{"formula": "Zn4S2SeTe", "sg": "Pm, No. 6", "case": "-1.6% isotropic strain within the (001) plane", "xc": "PET-OMAD-S (machine-learned potential)", "average volume per atom [Å^3/atom]": 22}
{"formula": "HfTi2Ni2Pd2As4", "sg": "Pm", "xc": "r2SCAN meta-GGA", "average volume per atom [Å^3/atom]": 16}